r²SCAN run on Sr₂MgGa₃Sn₄ (P4̄m2) finished: cell volume V (10 atoms) = 268.2 Å³
r²SCAN+rVV10 run on La3Dy3Cu2Si2S14 (P3) finished: cell volume V (Z = 1) = 504.5 Å³
r²SCAN+rVV10 run on CsNbCl₆ (cesium hexachloroniobate(V)) (R3̄) finished: cell volume V (hexagonal axes) = 675.4 Å³, number of atoms in the cell = 24
DFT-LDA run on Mg3HgO4 (C2/m) finished: cell volume V (16 atoms) = 168.8 Å³, volume per atom = 10.55 Å³
r²SCAN run on Y₆Ga₂Al (Immm) finished: cell volume V (36 atoms) = 979.9 Å³, volume per atom = 27.22 Å³
r²SCAN run on BiTa₆₃N₆₄ (Fm3̄m) finished: cell volume V (512 atoms) = 5530 Å³
r²SCAN run on NiAs-type barium monoxide (P6₃/mmc) finished: cell volume V (4 atoms) = 82.07 Å³
AM05 run on Se₃S (Im3̄m) finished: cell volume V (8 atoms) = 163.1 Å³, volume per atom = 20.39 Å³
PET-MAD-S 1.6 (machine-learned potential) run on SrTeF₆ (C2/m) finished: cell volume V (16 atoms) = 333.6 Å³, volume per atom = 20.85 Å³
r²SCAN run on V₂CN (P6₃/mmc) finished: cell volume V (8 atoms) = 70.64 Å³, volume per atom = 8.830 Å³
r²SCAN run on MgIrIn₂ (Cmcm) finished: cell volume V (Z = 4) = 324.2 Å³, volume per atom = 20.26 Å³
PW91 run on PbO₂ (lead(IV) oxide) (P4₂/mnm) finished: cell volume V = 97.24 Å³, number of formula units Z = 2, volume per atom = 16.21 Å³
DFT-LDA run on rock-salt strontium sulphide finished: cell volume V = 206.9 Å³, number of atoms in the cell = 8, volume per atom = 25.86 Å³
PBE+U run on Pb₂FeO₃F (P4/nmm) finished: cell volume V (Z = 2) = 210.1 Å³
r²SCAN+rVV10 run on CoPt₂Te₄ (P3̄m1) finished: cell volume V = 486.8 Å³, number of formula units Z = 3
GGA-PBE run on B2 iron rhodium finished: cell volume V = 27.15 Å³, number of formula units Z = 1, volume per atom = 13.58 Å³
GGA-PBEsol run on Ti₃N₄ (titanium(IV) nitride) (R3̄m) finished: cell volume V (hexagonal axes, Z = 3) = 203.4 Å³, volume per atom = 9.685 Å³
GGA-PBEsol run on InGaBN3 (Cm) finished: cell volume V = 124.4 Å³, number of formula units Z = 2, volume per atom = 10.37 Å³
GGA-PBE run on Rb₃GdF₆ (P2₁/c) finished: cell volume V = 446.4 Å³, number of formula units Z = 2
r²SCAN run on Sc₃Am(BO₃)₄ (C2) finished: cell volume V = 438.4 Å³, number of formula units Z = 2
PET-MAD-S 1.6 (machine-learned potential) run on Ba₅SrLa₂Sn₈ (I4/mmm) finished: cell volume V = 1142 Å³, number of formula units Z = 2, volume per atom = 35.68 Å³
MACE-MPA-0 (machine-learned potential) run on InCu₃O₂ (R3̄m) finished: cell volume V (hexagonal axes) = 287.8 Å³, number of formula units Z = 3
r²SCAN run on Cs₂PdF₇ (I4/mmm) finished: cell volume V (20 atoms) = 374.0 Å³
r²SCAN+D3(BJ) run on WHfMo₂S₈ (P6̄m2) finished: cell volume V = 226.2 Å³, number of atoms in the cell = 12, volume per atom = 18.85 Å³
vdW-DF2 run on sulvanite copper niobium sulfide (P4̄3m) finished: cell volume V = 184.8 Å³, number of formula units Z = 1, volume per atom = 23.10 Å³
revPBE+D3(BJ) run on MgZnO₂ (P4/mmm) finished: cell volume V = 38.30 Å³, number of formula units Z = 1
PET-OMat-S+D3(BJ) (machine-learned potential) run on wurtzite ZnO (P63mc) finished: cell volume V = 48.53 Å³, number of atoms in the cell = 4
MACE-MPA-0 (machine-learned potential) run on B19 TiPd finished: cell volume V (4 atoms) = 62.34 Å³
vdW-DF-cx run on Ti₃O₅(OH)₂ (trititanic acid) (C2/m) finished: cell volume V (Z = 4) = 554.9 Å³
MACE-MPA-0 (machine-learned potential) run on Ni₂CuIn₂ (P3m1) finished: cell volume V (5 atoms) = 82.46 Å³
r²SCAN run on Ti₄GeO₁₀ (I4₁/a) finished: cell volume V (Z = 4) = 674.4 Å³
rev-vdW-DF2 run on HfTiTe₄ (P3̄m1) finished: cell volume V = 169.2 Å³, number of formula units Z = 1, volume per atom = 28.20 Å³